DFT results

Q: What does r2SCAN give for Sr4CaMg5 [P4/mmm]?
A: The incompressibility is 22 GPa.

Task: estimate the r2SCAN result for orthorhombic Pt$_2$Al [Pmma, No. 51].
Answer: incompressibility 228 GPa

Task: estimate the r2SCAN result for tetragonal LaPaB$_8$ [P4$_2$/mnm, No. 136].
Answer: incompressibility 197 GPa

Task: estimate the r2SCAN result for tetragonal Pd$_5$InS [P4/mmm, No. 123].
Answer: incompressibility 155 GPa

Task: estimate the r2SCAN+U result for Sr2FeGe2O7 [P21212].
Answer: incompressibility 80 GPa

Task: estimate the r2SCAN result for monoclinic ZrMnZn$_{11}$ [C2/m, No. 12].
Answer: incompressibility 104 GPa

Task: estimate the r2SCAN result for orthorhombic barium chlorate [Fdd2, No. 43].
Answer: incompressibility 32 GPa

Q: What does r2SCAN give for rhombohedral Sr$_3$SbO$_6$ [R$\bar{3}$, No. 148]?
A: The incompressibility is 92 GPa.

Q: What does r2SCAN give for orthorhombic Li$_3$Cd$_2$NbO$_6$ [Fddd, No. 70]?
A: The incompressibility is 103 GPa.

Task: estimate the optB88-vdW result for Ti$_2$InC MAX phase.
Answer: incompressibility 130 GPa
In the lab, Ti2InC (P63/mmc) shows a bulk modulus of 148 GPa (MAX phase).

Q: What does PET-OMAD-S (machine-learned potential) give for orthorhombic In$_3$AlSbAs$_3$ [Pmm2, No. 25]?
A: The incompressibility is 53 GPa.

Task: estimate the r2SCAN+rVV10 result for hexagonal SrIn$_2$As$_2$ [P6$_3$/mmc, No. 194].
Answer: incompressibility 52 GPa

Task: estimate the PBEsol result for rhombohedral Al$_7$P$_2$As$_3$Sb$_2$ [R3m, No. 160].
Answer: incompressibility 68 GPa

Task: estimate the r2SCAN result for Sc2CoAl4Si2 [I4/mmm].
Answer: incompressibility 110 GPa

Q: What does PBEsol give for tetragonal ZrVSb [I4/mmm, No. 139]?
A: The incompressibility is 138 GPa.

Task: estimate the r2SCAN+rVV10 result for BaMg2S3 [Immm].
Answer: incompressibility 60 GPa

Q: What does r2SCAN+U give for rhombohedral CsFeF$_6$ [R$\bar{3}$, No. 148]?
A: The incompressibility is 16 GPa.

Q: What does r2SCAN+rVV10 give for monoclinic C$_{13}$H$_9$N$_3$O$_2$ [P2$_1$, No. 4]?
A: The incompressibility is 13 GPa.

Q: What does r2SCAN give for Sc5P3 [P63/mcm]?
A: The incompressibility is 105 GPa.

Q: What does r2SCAN give for trigonal MgCdZnAs$_2$ [P3m1, No. 156]?
A: The incompressibility is 32 GPa.

Task: estimate the r2SCAN+rVV10 result for orthorhombic Zn$_3$Sn$_2$P$_4$Te [Cmc2$_1$, No. 36].
Answer: incompressibility 70 GPa

Q: What does r2SCAN give for orthorhombic La$_6$IrGa$_2$ [Amm2, No. 38]?
A: The incompressibility is 50 GPa.

Q: What does r2SCAN give for tetragonal MnNiAl$_2$ [P4/mmm, No. 123]?
A: The incompressibility is 111 GPa.

Task: estimate the r2SCAN+rVV10 result for orthorhombic Pb$_{31}$FeSe$_{32}$ [Fmm2, No. 42].
Answer: incompressibility 51 GPa

Task: estimate the r2SCAN result for SrBiCuS3 [P21/m].
Answer: incompressibility 55 GPa

Q: What does PBEsol give for cubic LiMn$_3$C [Pm$\bar{3}$m, No. 221]?
A: The incompressibility is 162 GPa.

Task: estimate the r2SCAN+rVV10 result for monoclinic TeSeO$_4$ [Cc, No. 9].
Answer: incompressibility 37 GPa

Q: What does PBEsol give for Hf2NbSi [P4/mmm]?
A: The incompressibility is 143 GPa.

Q: What does SOGGA give for YInTe2 [R-3m]?
A: The incompressibility is 33 GPa.

Task: estimate the r2SCAN result for cubic Ru$_{11}$Si$_5$ [Pm$\bar{3}$m, No. 221] (remark: doubtful: the cell is unstable against strain in DFT).
Answer: incompressibility 275 GPa

Task: estimate the PBEsol result for SrZnSn3 [I4mm].
Answer: incompressibility 48 GPa

Q: What does r2SCAN give for orthorhombic Dy$_2$NiSn$_6$ [Cmmm, No. 65]?
A: The incompressibility is 70 GPa.